First-principles data

orthorhombic Mg2ZnSe2S (Cmc21), vacant Se site by DD-RSH-CAM => (+2/0) defect level above the top of the valence band 2.61 eV, (+2/0) defect level below the bottom of the conduction band 1.78 eV, (0/−1) defect level above the top of the valence band 4.14 eV, (0/−1) defect level below the bottom of the conduction band 0.26 eV
monoclinic Pb4O(BO3)(PO4) (P21/c), interstitial H atom by HSE06 => (+1/−1) defect level above the top of the valence band 2.67 eV, (+1/−1) defect level below the bottom of the conduction band 1.24 eV
CuPt-ordered Ga2AsP, As interstitial by r²SCAN with HSE06 band edges => (+1/0) defect level above the top of the valence band 0.84 eV, (+1/0) defect level below the bottom of the conduction band 1.01 eV, (0/−1) defect level above the top of the valence band 1.02 eV, (0/−1) defect level below the bottom of the conduction band 0.83 eV
orthorhombic BaZnF4 (Cmc21), Zn-site Li by r²SCAN with HSE06 band edges (remark: further charges may be stable) => (0/−1) defect level above the top of the valence band 1.84 eV, (0/−1) defect level below the bottom of the conduction band 5.29 eV
Si, interstitial C atom by HSE06 => (+1/0) defect level above the top of the valence band 0.33 eV, (+1/0) defect level below the bottom of the conduction band 0.82 eV, (0/−1) defect level above the top of the valence band 1.01 eV, (0/−1) defect level below the bottom of the conduction band 0.13 eV [experiment: Si (Fd-3m): defect level above the valence band = 0.28 eV (for C, donor, interstitial carbon (split-interstitial)), defect level below the conduction band = 0.9 eV (for C, donor (+/0), interstitial), defect level above the valence band = 1 eV (for C, acceptor (0/-), interstitial), defect level below the conduction band = 0.1 eV (for C, interstitial C, acceptor)]
zinc-blende GaP (F-43m), Mg on Ga's site next to a vacancy of Ga by r2SCAN (remark: Mg_Ga–v_Ga(0) can rearrange into a lower defect; Mg_Ga–v_Ga(-1) can rearrange into a lower defect; Mg_Ga–v_Ga can rearrange into a lower defect) => (0/−1) defect level above the top of the valence band 0.24 eV
2H-SiC (P63mc), C interstitial by HSE06 => (−1/−2) defect level above the top of the valence band 2.89 eV, (−1/−2) defect level below the bottom of the conduction band 0.27 eV
SiN1.333 glass, interstitial Ag atom, mean over sites by r2SCAN (remark: the same calculation in HSE06 failed its lab check in oxides; a learned potential made the glass) => (+2/+1) defect level above the top of the valence band -0.48 eV, (+1/0) defect level above the top of the valence band 2.02 eV, (0/−1) defect level above the top of the valence band 1.67 eV, (+1/−1) defect level above the top of the valence band 1.84 eV
monoclinic ZnInGeAs3 (Cm), Zn-site Al by r²SCAN+rVV10 with HSE06 band edges (remark: further charges may be stable) => (+1/0) defect level above the top of the valence band 0.30 eV, (+1/0) defect level below the bottom of the conduction band 0.00 eV
Mg2Ti3O8 (P63mc), O vacancy, site 6c at 0.16 0.84 0.27 by DD-RSH-CAM (remark: further charges may be stable) => (+2/+1) defect level above the top of the valence band 4.45 eV, (+2/+1) defect level below the bottom of the conduction band 1.31 eV
scheelite HfGeO4, O interstitial by HSE06 => (+2/+1) defect level above the top of the valence band 0.84 eV, (+2/+1) defect level below the bottom of the conduction band 5.40 eV, (+1/0) defect level above the top of the valence band 0.96 eV, (+1/0) defect level below the bottom of the conduction band 5.28 eV, (0/−2) defect level above the top of the valence band 3.04 eV, (0/−2) defect level below the bottom of the conduction band 3.20 eV
ZnTe, tellurium–zinc divacancy by HSE06 => (0/−2) defect level above the top of the valence band 1.59 eV, (0/−2) defect level below the bottom of the conduction band 0.65 eV